post-perovskite MgGeO$_{3}$, Al$_{\mathrm{Mg}}$ defect by DFT-HSE06 → charge-state transition level (1+/0) referenced to the VBM 4.72 eV, charge-state transition level (1+/0) under the CBM 0.01 eV
cubic InAs (F$\bar{4}$3m), V$_{\mathrm{As}}$ defect by DFT-HSE06 → charge-state transition level (1+/0) referenced to the VBM 0.43 eV, charge-state transition level (1+/0) under the CBM 0.00 eV
Na3OCl (Pm-3m), Cl on O's site by DFT-HSE06 → charge-state transition level (1+/0) referenced to the VBM 3.56 eV, charge-state transition level (1+/0) under the CBM 0.03 eV
α-TiNBr (Pmmn), O$_{\mathrm{N}}$ defect by DFT-HSE06 (remark: further charges may be stable) → charge-state transition level (1+/0) referenced to the VBM 1.59 eV, charge-state transition level (1+/0) under the CBM 0.01 eV
HgCd3Te4 (P-43m), Li on Cd's site by DFT-HSE06 → charge-state transition level (1+/0) referenced to the VBM 0.03 eV, charge-state transition level (1+/0) under the CBM 1.09 eV, charge-state transition level (0/1−) referenced to the VBM 0.04 eV, charge-state transition level (0/1−) under the CBM 1.08 eV
ScInO3 (R-3), interstitial O by r2SCAN with HSE06 band edges → charge-state transition level (2+/1+) referenced to the VBM 0.45 eV, charge-state transition level (2+/1+) under the CBM 4.42 eV, charge-state transition level (1+/0) referenced to the VBM 0.94 eV, charge-state transition level (1+/0) under the CBM 3.93 eV, charge-state transition level (0/2−) referenced to the VBM 3.03 eV, charge-state transition level (0/2−) under the CBM 1.84 eV
Bi2TeO6 (P21/c), C on O's site, site 4e at 0.31 0.15 0.01 by DFT-HSE06 → charge-state transition level (4+/3+) referenced to the VBM 2.70 eV, charge-state transition level (4+/3+) under the CBM 2.22 eV, charge-state transition level (1+/2−) referenced to the VBM 3.16 eV, charge-state transition level (1+/2−) under the CBM 1.76 eV
Ho$_{2}$Si$_{4}$CN$_{6}$ (P2$_{1}$/c), Mg$_{\mathrm{Ho}}$ defect, site 4e at 0.17 0.07 0.91 by r2SCAN with HSE06 band edges (remark: further charges may be stable; 4f levels left out) → charge-state transition level (0/1−) referenced to the VBM 0.81 eV, charge-state transition level (0/1−) under the CBM 3.62 eV
In$_{2}$AlAs$_{3}$ (I$\bar{4}$m2), Sn$_{\mathrm{In}}$ defect by r2SCAN+rVV10 with HSE06 band edges → charge-state transition level (1+/0) referenced to the VBM 1.11 eV, charge-state transition level (1+/0) under the CBM 0.01 eV
AgMg2InTe4 (I-42m), Mg vacancy by DFT-HSE06 → charge-state transition level (1−/2−) referenced to the VBM 0.77 eV, charge-state transition level (1−/2−) under the CBM 1.28 eV
NbO2 (P21/c), Nb vacancy by r2SCAN with HSE06 band edges → charge-state transition level (1+/1−) referenced to the VBM 0.93 eV
Sr(OH)$_{2}$ (Pnma), V$_{\mathrm{O}}$ defect, site 4c at 0.37 0.25 0.87 by r2SCAN with HSE06 band edges (remark: further charges may be stable) → charge-state transition level (2+/0) referenced to the VBM 3.08 eV, charge-state transition level (2+/0) under the CBM 2.84 eV
zinc-blende GaP (F-43m), interstitial Ga by r2SCAN with HSE06 band edges → charge-state transition level (2+/1+) referenced to the VBM 0.55 eV, charge-state transition level (2+/1+) under the CBM 1.72 eV, charge-state transition level (1+/0) referenced to the VBM 2.23 eV, charge-state transition level (1+/0) under the CBM 0.03 eV
Ag$_{2}$BeSiS$_{4}$ (I$\bar{4}$), N$_{\mathrm{S}}$ defect by DFT-HSE06 (remark: further charges may be stable) → charge-state transition level (0/1−) referenced to the VBM 0.43 eV, charge-state transition level (0/1−) under the CBM 2.95 eV
ordered Ga$_{0.25}$Al$_{1.75}$O$_{3}$ (R$\bar{3}$), V$_{\mathrm{O}}$ defect, site 18f at 0.0 0.16 0.25 by DFT-HSE06 (remark: further charges may be stable) → charge-state transition level (2+/1+) referenced to the VBM 3.45 eV, charge-state transition level (2+/1+) under the CBM 4.01 eV, charge-state transition level (1+/0) referenced to the VBM 3.92 eV, charge-state transition level (1+/0) under the CBM 3.53 eV, charge-state transition level (0/2−) referenced to the VBM 7.16 eV, charge-state transition level (0/2−) under the CBM 0.29 eV
chalcopyrite ZnGeP$_{2}$ (I$\bar{4}$2d), V$_{\mathrm{Zn}}$ defect by DFT-HSE06 (remark: further charges may be stable) → charge-state transition level (2+/1+) referenced to the VBM 0.25 eV, charge-state transition level (2+/1+) under the CBM 1.64 eV, charge-state transition level (1+/2−) referenced to the VBM 0.48 eV, charge-state transition level (1+/2−) under the CBM 1.41 eV